Calculated properties

Task: estimate the vdW-DF-cx result for PdUZn₄ [F-43m] (remark: another spin order may be lower).
Answer: net magnetic moment per formula unit 2.98 μB

Q: What does AM05 give for Ru₂VZr [P4/mmm] (remark: another spin order may be lower)?
A: The net moment is 0.64 μB/formula unit.

Q: What does DFT (r2SCAN) give for FI₂KO₅ [Pc]?
A: The magnetic moment per formula unit is 0.00 μB.

Task: estimate the DFT-PBE result for Br₃Cu₂La₆Os₆ [P3m1].
Answer: magnetic moment 0.00 μB per formula unit

Task: estimate the DFT (r2SCAN) result for Ni₆Y₁₃ [Im-3].
Answer: total magnetic moment 1.90 μB/formula unit

Q: What does DFT (r2SCAN) give for C₄HfNb₃ [Cmmm]?
A: The magnetic moment is 0.00 μB per formula unit.

Task: estimate the HISS result for CCo₂RuSc [P4/mmm] (remark: other calculations of this phase find no net moment).
Answer: net magnetic moment 2.93 μB/formula unit

Task: estimate the r²SCAN+rVV10 result for CrTe₄V [Pnma].
Answer: total magnetic moment 0.00 μB/formula unit

Q: What does HSE06+D3 give for B₃Cd₄GdO₁₀ [Cm] (remark: in its own antiferromagnetic order)?
A: The magnetic moment per formula unit is 0.00 μB.

Task: estimate the r²SCAN+rVV10 result for AuF₇Tc [P-1].
Answer: magnetic moment 0.00 μB/formula unit

Task: estimate the DFT-PBE result for CoMnPd₂ [Pmmm] (remark: another spin order may be lower).
Answer: total magnetic moment 6.35 μB/formula unit

Task: estimate the r²SCAN+rVV10 result for Na₄P₂Se₆ [P2₁/c].
Answer: total spin moment per formula unit 0.00 μB